Simulation summary

1. S8 Sn1 V1 W2 [Imm2, #44]: r2SCAN-L (remark: another spin order may be lower) total spin moment 1.21 μB per formula unit
2. Hf1 Sb1 Y1 [I4/mmm, #139]: r2SCAN (remark: the magnetic order is undecided) total spin moment 0.23 μB per formula unit
3. PaFeC2 [P4/nmm]: r2SCAN total spin moment 0.00 μB per formula unit
4. Sr8Ca18MgO27 [R-3m]: r2SCAN total spin moment 0.00 μB per formula unit
5. Bi6 O12 Pb1 [P1̄, #2]: r2SCAN total spin moment 0.00 μB per formula unit
6. Cu1 Ir1 S4 [P2₁/c, #14]: r2SCAN total spin moment 0.00 μB per formula unit
7. CuN3 [I41/amd]: HSE06+D3 total spin moment 0.00 μB per formula unit
8. Co4 Fe3 Pd9 V2 [P4/mmm, #123]: r2SCAN (remark: the magnetic order is undecided) total spin moment 14.69 μB per formula unit
9. La2 Ni1 Se4 [Fmmm, #69]: LDA total spin moment 0.00 μB per formula unit
10. VCrC [Fdd2]: r2SCAN total spin moment 0.00 μB per formula unit
11. Ba1 O6 Pb1 Te1 [P312, #149]: r2SCAN total spin moment 0.00 μB per formula unit
12. Bi3 Nb1 O7 [C222₁, #20]: r2SCAN total spin moment 0.00 μB per formula unit
13. Ir2 La4 Se1 [R3̄m, #166]: optB86b-vdW total spin moment 0.00 μB per formula unit
14. Pt1 Si53 [R3m, #160]: r2SCAN total spin moment 0.00 μB per formula unit
15. Mg13 Se14 Zn1 [P3m1, #156]: r2SCAN+rVV10 total spin moment 0.00 μB per formula unit
16. Co2 Sn1 U2 [P4/mbm, #127]: r2SCAN (remark: doubtful) total spin moment 2.55 μB per formula unit